First-principles data

We ran DFT (r2SCAN) on Ga3ZnPd4La2 (P-4m2) and found that its hull distance is 0.0 meV/atom, its E_coh per atom is 4.25 eV atom⁻¹, its density of states at the Fermi energy is 0.65 per eV per atom, its γ_band is 15.4 mJ/(mol K²) and its crystallographic density D_x is 8.31 g/cc.